{"compound": "Cd2ZnBeS2Se2", "space_group": "Pm", "method": "DFT (r2SCAN)", "average distance d_avg from Be to the 4 nearest atoms [Å]": 2.229, "average distance d_avg from Zn to the 4 nearest atoms [Å]": 2.383}